Simulation summary

PtAlTaO6 in P42nm; r²SCAN+SOC; intrinsic S at T = 900 K (DOS scattering model): -829 uV/K
Ga₂Mg₃SiO₈ in P4₃32, cubic; hybrid DFT (HSE06); calculated minimum vertical gap between the valence and conduction bands: 5.36 eV; calculated band gap in the presence of spin-orbit coupling: 5.36 eV
LaTaO₄(001)/hexagonal Si₃N₄(101̄0) interface, lattice match 2; r²SCAN+rVV10; ideal work of separation (W_sep): 2.81 J m-2; minimum atom–atom distance between film and substrate: 1.66 angstrom; interfacial dipole shift: -3.63 eV
Au₅Pt₅Sr₂ in Pmmm, orthorhombic; DFT (r2SCAN); ⟨V_Bader⟩(Sr): 17.8 Å^3; ⟨V_Bader⟩(Pt): 20.8 Å^3; ⟨V_Bader⟩(Au): 19.8 Å^3
AlAuPt₂ in P4/mmm, tetragonal; DFT (r2SCAN); G: 55.4 GPa; Young's modulus: 152 GPa; Poisson coefficient: 0.37; density: 16.7 g/cc; bulk modulus −V(∂P/∂V): 199 GPa; universal anisotropy index A^U: 0.33
Sc4Ni3Ga in Im-3m; DFT (r2SCAN); formation energy per atom: -0.49 eV atom⁻¹
Mg₄Te₃S in Pmm2, orthorhombic; r²SCAN+rVV10; energy separation between the two highest valence bands: 0.24 eV
Sn₂Sr₃O₇ in Cmcm, orthorhombic, neutral O vacancy defect (VO), O-rich limit; DFT (r2SCAN); formation energy E_f: 4.63 eV
Ir(001) bonded to orthorhombic perovskite-structured CaZrO₃(001); r²SCAN+rVV10 with HSE06 band edges; Schottky barrier height for electrons: 2.51 eV
Sn₂ZnF₆ in P2₁/c, monoclinic, free carriers (electrons); HSE06+SOC; absolute Seebeck coefficient S(T = 600 K) at doping level N = 1e+18 cm⁻³: -684 uV/K; absolute Seebeck coefficient S(T = 600 K) at doping level N = 1e+19 cm⁻³: -486 uV/K; absolute Seebeck coefficient S(T = 600 K) at doping level N = 1e+20 cm⁻³: -291 uV/K; absolute Seebeck coefficient S(T = 600 K) at doping level N = 1e+21 cm⁻³: -116 uV/K
Bi₂LuO₄Cl in P4/mmm, tetragonal; DFT (r2SCAN); static dielectric constant: 23.2
LuEuF₅ in C2/c, monoclinic; hybrid DFT (HSE06); calculated VBM–CBM gap: 3.61 eV